Simulation summary

r2SCAN predicts that a (110) slab of EuNaAsS4 (#40) (S termination above S and S) has an outward relaxation of surface S atoms relative to the slab center of -0.01 Å. r2SCAN predicts that a (11-20) slab of ordered Mg0.5Zn0.5O (#156) (MgZnO2 termination above MgZnO2) has an outward relaxation of surface Mg atoms relative to the slab center of -0.20 Å and an outward relaxation of surface Zn atoms relative to the slab center of -0.01 Å. r2SCAN+rVV10 predicts that a (10-11) slab of InGdBa3S6 (#167) (a half layer of In termination above S) has an outward relaxation of surface In atoms relative to the slab center of -0.31 Å. r2SCAN predicts that a (10-10) slab of Hf2CN4 (#164) (a half layer of CN2 termination above HfN) has an outward relaxation of surface C atoms relative to the slab center of -0.32 Å. r2SCAN predicts that a (11-1) slab of Ga2MgTeO6 (#15) (GaO termination above MgO) has an outward relaxation of surface Ga atoms relative to the slab center of -0.90 Å and an outward relaxation of surface O atoms relative to the slab center of -0.22 Å. r2SCAN predicts that a (20-1) slab of Sn2Cu5S7 (#5) (a half layer of Cu termination above S) has an outward relaxation of surface Cu atoms relative to the slab center of -0.76 Å. r2SCAN predicts that a (001) slab of BaCuO4 (#2) (O termination above BaO) has an outward relaxation of surface O atoms relative to the slab center of 0.14 Å. r2SCAN gives the (001) surface of Na2SrMg(PO4)2 (C2/c) (ending in half a plane of Sr over O) an outward relaxation of surface Sr atoms relative to the slab center of -0.23 Å. r2SCAN predicts that a (101) slab of Cr2BaAs2 (#139) (a half layer of Ba termination above Cr) has an outward relaxation of surface Ba atoms relative to the slab center of -0.31 Å. r2SCAN predicts that a (110) slab of Rh3TmC (#221) (a half layer of Rh termination above TmRhC) has an outward relaxation of surface Rh atoms relative to the slab center of -0.21 Å. r2SCAN predicts that a (11-20) slab of GaSrSbO (#186) (GaSrSbO termination above GaSrSbO) has an outward relaxation of surface Sr atoms relative to the slab center of -0.16 Å, an outward relaxation of surface Ga atoms relative to the slab center of -0.53 Å, an outward relaxation of surface Sb atoms relative to the slab center of 0.39 Å and an outward relaxation of surface O atoms relative to the slab center of -0.60 Å. r2SCAN gives a (111) slab of L12-ordered Pt3Co (Pt3Co termination above Pt3Co) an outward relaxation of surface Co atoms relative to the slab center of -0.08 Å and an outward relaxation of surface Pt atoms relative to the slab center of -0.01 Å. r2SCAN gives a (001) slab of InMg2AgS4 (#121) (a half layer of Mg termination above 2 S) an outward relaxation of surface Mg atoms relative to the slab center of -1.21 Å. r2SCAN predicts that a (110) slab of TiRu2Si (#225) (TiRu2Si termination above TiRu2Si) has an outward relaxation of surface Ru atoms relative to the slab center of -0.10 Å, an outward relaxation of surface Ti atoms relative to the slab center of 0.05 Å and an outward relaxation of surface Si atoms relative to the slab center of -0.02 Å. r2SCAN predicts that a (001) slab of Al2Zn2Ba (#139) (a half layer of Ba termination above Zn) has an outward relaxation of surface Ba atoms relative to the slab center of -0.15 Å. r2SCAN gives a (103) slab of Mn2PrSi2 (#139) (Mn termination above Si) an outward relaxation of surface Mn atoms relative to the slab center of -0.16 Å. r2SCAN+U gives a (111) slab of CoCa5O6 (#12) (Ca2O2 termination above CaCoO2) an outward relaxation of surface O atoms relative to the slab center of -0.09 Å and an outward relaxation of surface Ca atoms relative to the slab center of 0.03 Å. r2SCAN gives a (110) slab of ruthenium monosilicide (#71) (Si termination above 2 Ru) an outward relaxation of surface Si atoms relative to the slab center of -0.12 Å. r2SCAN+U gives a (10-2) slab of MnCaF5 (#15) (F termination above CaMnF3) an outward relaxation of surface F atoms relative to the slab center of -0.05 Å. r2SCAN gives a (21-34) slab of ScY3O6 (#148) (YO termination above YO and O) an outward relaxation of surface Y atoms relative to the slab center of -0.23 Å and an outward relaxation of surface O atoms relative to the slab center of -0.04 Å. r2SCAN gives the (010) surface of YbTaO4 (P2/c) (ending in 2 O over Yb) an outward relaxation of surface O atoms relative to the slab center of -0.01 Å. r2SCAN gives the (10-11) surface of Zr5AlSb3 (P63/mcm) (ending in half a plane of Al over Zr) an outward relaxation of surface Al atoms relative to the slab center of 0.14 Å. r2SCAN gives a (101) slab of mitscherlichite (K2CuCl4·2H2O) (H termination above Cl) an outward relaxation of surface H atoms relative to the slab center of 0.17 Å. r2SCAN gives the (201) surface of Sc3S4 (C2/m) (ending in S over Sc) an outward relaxation of surface S atoms relative to the slab center of -0.01 Å.